Simulation summary

r2SCAN with HSE06 band edges predicts that Co_{Zn} in IGZO (space group R3m) has an unpaired electron number in the q = +2 state of 5, an unpaired electron number in the q = +1 state of 4 and an unpaired electron number in the q = 0 state of 3.